r2SCAN+D3(BJ) gives Hf₂VSe₄Te₂ in C2/m (pressure: 6 GPa) a lattice parameter along the a axis of 13.61 Å, a lattice constant b of 3.597 Å, a c of 8.566 Å, a calculated density of 8.046 g/cm3, an average distance from each atom to its closest neighbor of 2.611 Å and a shortest Se–neighbor distance in the first coordination shell of 2.530 Å.
r2SCAN+rVV10 gives C₈H₁₀Cl₂N₆Zn in C2/c an E_above_hull of 177 meV per atom, a cohesive energy of the solid of 4.60 eV atom⁻¹ and a calculated density of 1.85 g/cm3.
TASK predicts that YBr3 in Pmmn has a calculated lowest direct bandgap of 4.760 eV.
PBEsol gives HfSn in P2₁3 a ΔH_f of -0.3 eV atom⁻¹.
r2SCAN+rVV10 with HSE06 band edges gives Pb (110) [Fm3̄m] on GeTe (112̄0) [R3m] (remark: this method failed a lab check: a barrier's change between two metals on one substrate) an E_c − E_F at the interface of 0.471 eV.
HSE06 with spin–orbit coupling predicts that mobile holes (h⁺) in AgHg₂AlSe₄ in I4̄2m has a Seebeck coefficient (1e+18 cm⁻³ doping, 600 K) of 684 μV/K, a Seebeck coefficient (1e+19 cm⁻³ doping, 600 K) of 486 μV/K, a Seebeck coefficient (1e+20 cm⁻³ doping, 600 K) of 294 μV/K and a Seebeck coefficient (1e+21 cm⁻³ doping, 600 K) of 134 μV/K.
LDA predicts that Nb3Ti4Mo in P4/mmm has an average DOS within approximately ±0.2 eV of the Fermi level of 1.840 states/eV per atom.
r2SCAN+U predicts that LiCrW₂O₈ in C2/c has a CBM effective mass of 3.60 m_0.